Calculated properties

We ran DFT (r2SCAN) on CdAl₃PbAs₅ (P1) and found that its conventional cell volume (Z = 1) is 253.6 Å³.

We ran vdW-DF-cx on BaSb (C2/m) and found that its cell volume (Z = 4) is 310.4 Å³.

We ran PET-OMat-S (machine-learned potential) on CoCu (Fd-3m) and found that its cell volume (32 atoms) is 361.6 Å³.

When Pb₃Si (R3m) is calculated with TPSS, the unit-cell volume (hexagonal axes, 12 atoms) is 440.5 Å³.

When Mg₂Sn₂AsP₃ (C2) is calculated with hybrid DFT (HSE06), the conventional cell volume is 409.3 Å³ and the number of formula units Z is 2.

We ran DFT (r2SCAN) on MgZnGeO₄ (Cm) and found that its cell volume (28 atoms) is 331.9 Å³.

When Zn₄Se₃Te (I4̄2m) is calculated with MACE-MPA-0+D3(BJ) (machine-learned potential), the cell volume V is 386.5 Å³, the number of formula units Z is 2 and the volume per atom is 24.15 Å³.

We ran r2SCAN+rVV10 on RaBaZnN₂ (C2/m) and found that its unit cell volume (Z = 4) is 392.6 Å³ and its volume per atom is 19.63 Å³.

We ran AM05 on ordered Cs₀.₅Na₀.₅LiTe (P4mm) and found that its unit cell volume (6 atoms) is 194.9 Å³.

When SrCo₂Ga₅ (Immm) is calculated with hybrid DFT (HSE06), the conventional cell volume (16 atoms) is 279.1 Å³.

We ran DFT-PBE on SnSi₂Ge₃ (I4̄m2) and found that its unit cell volume is 294.1 Å³ and its number of atoms in the cell is 12.

When CdSnBi₂ (I4̄2d) is calculated with r2SCAN+rVV10, the unit cell volume is 600.3 Å³ and the number of atoms in the cell is 16.

We ran DFT (r2SCAN) on ZnBi₂O₆ (C2) and found that its cell volume is 234.0 Å³ and its number of atoms in the cell is 18.

We ran DFT (r2SCAN) on La₃Au₃Bi₂SbH₃ (R3) and found that its conventional cell volume (hexagonal axes, Z = 3) is 786.6 Å³.

When RuSe2 (Pnnm) is calculated with DFT (LDA), the cell volume (6 atoms) is 105.7 Å³.

When SrZn2In (F-43m) is calculated with hybrid DFT (HSE06), the volume of the conventional unit cell (Z = 4) is 378.3 Å³.

We ran B3LYP on rock-salt zirconium nitride and found that its cell volume (Z = 4) is 97.84 Å³ and its volume per atom is 12.23 Å³.

We ran DFT-PBEsol on MgTiO₃ (magnesium titanate) (I4/m) and found that its volume of the unit cell (Z = 8) is 535.9 Å³.

When Au₂Si (Fm3̄m) is calculated with TM, the volume of the conventional unit cell is 210.1 Å³, the number of formula units Z is 4 and the volume per atom is 17.51 Å³.

We ran revTPSS on NiAu₃ (P4/mmm) and found that its volume of the unit cell is 61.27 Å³, its number of formula units Z is 1 and its volume per atom is 15.32 Å³.

We ran PET-MAD-S 1.6+D3(BJ) (machine-learned potential) on LuScCl4Br2 (C2) and found that its volume of the unit cell is 459.2 Å³ and its number of atoms in the cell is 16.

When Sr₂Hg₂U₃O₁₂ (C2/m) is calculated with DFT (r2SCAN), the unit cell volume is 547.2 Å³, the number of formula units Z is 2 and the volume per atom is 14.40 Å³.

We ran DFT-PBEsol on NaCl-type calcium sulfide and found that its unit-cell volume is 179.8 Å³ and its number of formula units Z is 4.

When La₈As₃NS₃ (R3̄m) is calculated with PET-OMat-S (machine-learned potential), the cell volume V (hexagonal axes, Z = 3) is 1271 Å³.